Calculations on the monoclinic Ca5B3O9F (11-1) surface (No. 8) (terminated by Ca2OF over O, from the bulk band edges) with HSE06 yield a surface electron affinity of 0.0 eV. Calculations on conduction-band electrons in tetragonal IrDySi3 (No. 107) with HSE06 yield a Seebeck coefficient at 600 K (doping 1e+18 per cm³) of 4 μV/K, a Seebeck coefficient at 600 K (doping 1e+19 per cm³) of 4 μV/K, a Seebeck coefficient at 600 K (doping 1e+20 per cm³) of 4 μV/K and a Seebeck coefficient at 600 K (doping 1e+21 per cm³) of 4 μV/K. Calculations on MnSeS (R3m) with r2SCAN+rVV10 yield a layer thickness between outermost nuclei of 2.78 Å, a layer strain when freed of 0.0 %, a layer spacing in the crystal of 5.90 Å and a shortest contact between layers of 3.68 Å. With r2SCAN with HSE06 band edges, we obtain for C_{O} in trigonal Cd2Na14O9 (No. 147) (6g site at (0.04, 0.69, 0.66)) (remark: further charges may be stable) a transition level below conduction band (+4/+2) of 1.49 eV, a transition level above valence band (+2/+1) of 2.17 eV, a transition level below conduction band (+2/+1) of 0.72 eV and a transition level above valence band (+1/0) of 2.35 eV. With r²SCAN, we obtain for triclinic W4V5Nb2 (No. 2) a states at the Fermi level per eV per atom of its element (Nb 4d) of 0.69, a states at the Fermi level per eV per atom of its element (V 3d) of 1.25 and a states at the Fermi level per eV per atom of its element (W 5d) of 0.49. With r2SCAN + SOC, we obtain for tetragonal AlAgSiTe4 (No. 82) a undoped conductivity over relaxation time (a, 600 K) of 3.3e-05 ×10¹⁸ per Ω m s, a undoped conductivity over relaxation time (a, 900 K) of 0.0030 ×10¹⁸ per Ω m s, a undoped conductivity over relaxation time (c, 600 K) of 4.3e-05 ×10¹⁸ per Ω m s and a undoped conductivity over relaxation time (c, 900 K) of 0.0042 ×10¹⁸ per Ω m s. With r2SCAN+rVV10, we obtain for monoclinic CdSr2O2I2 (No. 14) a volume of 25 Å³/atom. With r2SCAN shifted to the HSE06 gap, we obtain for triclinic Li8Be5B6O18 (No. 2) a refractive index at long wavelengths of 1.59, an electronic permittivity of 2.53, a refractive index at 589 nm of 1.60, a birefringence at long wavelengths of 0.058, a birefringence at 589 nm of 0.060 and a Abbe number of 83. With HSE06 + SOC, we obtain for monoclinic ordered Sb2Te1.5Se1.5 (No. 8) a undoped Seebeck coefficient (300 K) of -7 μV/K, a undoped Seebeck coefficient (600 K) of 10 μV/K and a undoped Seebeck coefficient (900 K) of 26 μV/K. Calculations on tetragonal Zn2Ni3Ta (No. 123) with r²SCAN yield a resistivity times mean free path along worst axis of 12.2 ×10⁻¹⁶ Ω m². Calculations on tetragonal RhCrTi2 (No. 123) with r²SCAN (remark: metallic, and in good metals electrons carry most of the heat) yield a bulk over shear modulus of 1.88, a longitudinal sound speed of 6.28 km/s, a transverse sound speed of 3.51 km/s, a mean sound speed of 3.90 km/s, a Debye temperature of 478 K and a minimum lattice thermal conductivity of 1.3 W/(m K). With r²SCAN, we obtain for the (010) surface of RuAl2 (Fddd) (ending in Al over Ru) a work function of 4.9 eV. Calculations on holes trapped by the film itself in ZnSnO3 glass with HSE06 (remark: this method failed its lab check; a learned potential made the glass) yield a standard deviation over sites of the transition level above valence band (+2/+1) of 0.49 eV, a standard deviation over sites of the transition level above valence band (+1/0) of 0.16 eV and a standard deviation over sites of the transition level above valence band (+2/0) of 0.30 eV. Calculations on S-Ge-Sb-Te glass (23 at.% Ge, 20 at.% Sb and 19 at.% Te, balance S) with r2SCAN+rVV10 (remark: a learned potential made the glass; its conductivities tend to be high) yield a Cahill-Pohl minimum thermal conductivity at 300 K of 0.31 W/(m K), a Cahill-Pohl minimum thermal conductivity at high temperature of 0.31 W/(m K), a longitudinal speed of sound of 2.52 km/s and a transverse speed of sound of 1.41 km/s. With rev-vdW-DF2, we obtain for triclinic C4H6O2S2 (No. 2) (at 3 gigapascals) a computed smallest direct gap of 2.400 eV. With r²SCAN, we obtain for monoclinic Sc2S3 (No. 15) an energy above hull of 29 meV/atom, a cohesive energy of 5.55 eV/atom and a density of 2.91 g/cm³. As measured, Sc2S3 (Fddd) has a cohesive energy of 5.71 eV per atom (heats of formation). As measured, Sc2S3 (orthorhombic, Fddd) has a density of 2.91 g/cm³ (298 K).